Computed values

Compound; Space group; System; Functional; Remark; Result
amorphous SiO2-Al2O3-HfO2 (molar ratio 43.6:21.2:35.2); -; -; r2SCAN+rVV10; a learned potential made the glass; "optical dielectric constant 2.98; static dielectric constant ε0 9.43"
cubic lanthanum stannate (La2Sn2O7); #227; -; r2SCAN; -; volume per atom 14.0 Å^3/atom
BaCaMgTe3; Cmcm; -3% biaxial strain in the (100) plane; PBEsol; -; lowest q = 0 optical phonon frequency ν_opt (minus sign if imaginary) 27.47 1/cm
amorphous HfO2-SiO2-Al2O3 (molar ratio 54:40.2:5.8); -; -; r2SCAN+rVV10; "a learned potential made the glass; this method failed its lab check; its conductivities tend to be low"; "κ at 300 K in the Allen-Feldman model 0.679 W/m·K; α(300 K) 0.307 mm²/s"
film of cubic Ba3SnO(111) on cubic BaF2(111); -; -; r2SCAN+rVV10 with HSE06 band edges; this method failed a lab check: a barrier's change between two metals on one substrate; "Schottky barrier to the conduction band 1.69 eV; Schottky barrier to the valence band 7.14 eV"
orthorhombic ordered In0.75Al0.25As; #65; -; HSE06; -; D(E) averaged from about 0.2 eV below to about 0.2 eV above EF 0.404 states/eV per atom
rhombohedral RbTmO2(10-14)/monoclinic LuTaO4(010) heterostructure; -; -; r2SCAN+rVV10 with HSE06 band edges; 4f levels left out; "barrier height for holes going from RbTmO2 to LuTaO4 1.75 eV; barrier height for electrons going from LuTaO4 to RbTmO2 1.16 eV"
CaTi4(PO4)6; R-3; -; r2SCAN; -; "phonon cutoff frequency 1239 1/cm; maximum ωLO(Γ) 1239 1/cm; average phonon frequency 501 1/cm; Debye temperature ΘD based on the mean phonon frequency ⟨ω⟩ 961 K; largest phonon band gap 282 1/cm; zero-point energy (ZPE) 93.1 meV atom⁻¹"